First-principles data

Q: What does strained cells' stresses (r2SCAN) give for AgCuSiTe3 (Cc) (temperature: 600, bands: hse06, carriers: holes, doping: 19)?
A: The AMSET input longitudinal modulus is 79 GPa.